DFT results

monoclinic BiO₂(100) covered by α-BiNbO₄(010) by r²SCAN+rVV10 with HSE06 band edges => valence band offset (BiNbO₄ relative to BiO₂) 0.114 eV, conduction band offset (BiNbO₄ relative to BiO₂) 1.95 eV
tetragonal GaHf₄Pt (space group P4/mcc) by r2SCAN => principal component of the electric field gradient at the gallium site 7.27 ×10²¹ V/m², η_Q(Ga) 0.00
orthorhombic KNiAsO₄·H₂O (space group Pmn2₁) by r²SCAN+U => mean atomic spin moment of nickel including its induced spin density 2 μB
monoclinic LiO₆Pb₂Rh (space group P2₁/c) by r2SCAN => avg. Bader charge (Li) 0.91 e, avg. Bader charge (Pb) 1.94 e, avg. Bader charge (Rh) 1.54 e, avg. Bader charge (O) -1.05 e
trigonal MoO₂Si (space group P3m1), at 2 GPa by MS-PBEl => electronic density of states near the Fermi level (within about 0.2 eV) 0.297 states/eV per atom, ⟨v_F⟩ 5.879 10⁵ m/s
beta-iron tetraphosphide (space group C2/c), point defect Agᵢ by the study of a defect (r²SCAN, against HSE06's band edges) => defect formation energy for a midgap Fermi level, minimized over the allowed atomic chemical potentials 4.38 eV, interstitial formation energy at mid-gap (elemental reference) 4.38 eV
cubic AuCo₄Se₈ (space group F4̄3m) by r2SCAN => unscreened plasma energy of the conduction electrons 2.58 eV, first (lowest) plasmon energy 20.43 eV, opaque-surface solar absorptance α_sol 54 %, daylight transmittance of a 10 nm film 32 %, mean imaginary part of the interband dielectric function from 800 to 2500 nm 22
spinel zinc indate by r2SCAN => elastic shear modulus 64 GPa, modulus of elasticity in tension 170 GPa
rhombohedral Os₃Se₈ (space group R3̄) by r2SCAN => net spin moment 0.00 Bohr magnetons per atom
cubic F₁₂Fr₄Hg₃Rb (space group Im3̄m) by r2SCAN => average Bader volume of Fr 38.8 Å^3, average Bader volume of Rb 22.6 Å^3, average Bader volume of Hg 17.2 Å^3, average Bader volume of F 15.8 Å^3
tetragonal AgAl₂CuTe₄ (space group I4̄) by r2SCAN => lowest q = 0 optical phonon frequency ν_opt (minus sign if imaginary) 44.63 1/cm, mean κ_lat (T = 300 K) 3.882 W/mK, κ_L (⊥ c, 300 K) 4.001 W/mK, c-axis lattice thermal conductivity at 300 K 3.645 W/mK, isotropic average of the lattice thermal conductivity tensor at 300 K in the absence of isotopic disorder 3.915 W/mK
monoclinic CGa₂Zr₆ (space group P2₁/c) by r2SCAN => net spin moment 0.12 Bohr magnetons per atom
Sc2NiPt (space group P4/mmm) by r2SCAN => real relative permittivity (n² − k²) at 633 nm -2.8, imaginary part of the dielectric function at 633 nm 8.1
monoclinic Ge₂S₂Te (space group Cc) by r²SCAN+rVV10 shifted to the HSE06 gap => calculated E_onset − E_g 0.37 eV, photon energy hν at the 10 per micron onset of direct absorption 2.49 eV, 589 nm absorption coefficient due to k-conserving transitions 0.00 per μm, η_max of an ideal 0.5 μm thick solar cell (direct transitions only) 13.8 %
tetragonal CaNbRu₂ (space group P4/mmm) by r2SCAN => mean atomic volume 17.6 Å^3/atom
orthorhombic Al₂Sn₂Y₃ (space group Immm) by Meep, on r²SCAN+rVV10 => extinction ratio of the wire grid at 248 nm 27.7 dB, wire-grid transmission for the passed polarisation at 248 nm 48 %
monoclinic Br₆Cs₂PbTl (space group P2₁/c) by r²SCAN+rVV10 => minimum lead–bromine bond distance d_min 2.93 Å, minimum thallium–bromine bond distance d_min 2.94 Å, minimum cesium–bromine bond distance d_min 3.66 Å
tetragonal CoNi₅Pt₂ (space group I4/mmm) by r2SCAN => imaginary part of the interband dielectric function at 3 eV 12, imaginary part of the interband dielectric function at 5 eV 5.5
rhombohedral P₃Sc₄ (space group R3̄m) by r2SCAN => mean imaginary part of the interband dielectric function from 800 to 2500 nm 24
tetragonal N₇P₃Sc₂ (space group P4̄2₁m), (101) surface plane by r2SCAN => surface ionisation energy 5.54 eV
cubic LaZn(111) grown on trigonal HfS₂(0001) by r²SCAN+rVV10 => smallest cross-interface atomic separation 2.76 Å, interface dipole -2.65 eV
orthorhombic Ga₄Mg₂NiPd (space group Amm2) by r2SCAN => ρλ along the worst axis 17.9 ×10⁻¹⁶ Ω m²
tetragonal Ag₂BiSc (space group P4/mmm) by r2SCAN => density of electronic states at ε_F 0.28 per eV per atom
Cu2WSe4 (space group P-42m) by HSE06 + spin-orbit coupling => intrinsic S at T = 900 K (DOS scattering model) -139 μV K⁻¹
FeB-type HfSi (space group Pnma) by derived from the RPA on the volume (on r²SCAN's orbitals) => density (RPA) 10.17 g/cm³; vs measured: density 10.28 g/cm³ (X-ray)
monoclinic ordered K₀.₇₅Na₀.₂₅Si (space group P2₁/c) by r2SCAN => dimensionless Fröhlich coupling strength for electrons 1.82, polaronic binding energy of a conduction electron 34 meV, α_h 3.12, hole polaron stabilization energy 61 meV, effective longitudinal optical phonon frequency 18 meV
tetragonal CaCoN (space group P4/mmm) by r2SCAN => electron effective mass m_n* (density of states) 2.1 m_e, effective density of states in the conduction band at 300 K 7.5e+19 cm⁻³, energy of the next same-spin conduction band above the lowest conduction band 0.00 eV, m_h* 0.17 m_e, density-of-states mass m_d* for holes 0.32 m_e, effective density of states at the valence band edge at 300 K 4.6e+18 cm⁻³
tetragonal B₂Fe₅MnSc₂ (space group P4/mbm) by r2SCAN => Sc-3d N(E_F) per eV per Sc atom 0.22, Mn-3d N(E_F) per eV per Mn atom 0.32, Fe-3d N(E_F) per eV per Fe atom 0.56, B-2p N(E_F) per eV per B atom 0.12
half-Heusler CuMgSb, -1.5% (001) biaxial strain by PET-OMat-S (machine-learned potential) => lowest q = 0 optical phonon frequency ν_opt (minus sign if imaginary) 154.0 1/cm
monoclinic Al₄P₆S₁₈ (space group C2), point defect Cl_S, 4c position, (x, y, z) = (0.08, 0.02, 0.76) by HSE06 => transition level ε(+/-) measured from the VBM 1.79 eV, transition level ε(+/-) measured down from the CBM 1.41 eV
orthorhombic Ca₅Ir (space group Pnma), point defect V_Ir⁰, Ir-rich limit by r2SCAN => defect formation enthalpy ΔH_f 1.68 eV
KNaLiAg3P2 (space group R3m) by r2SCAN => heat of formation -0.36 eV atom⁻¹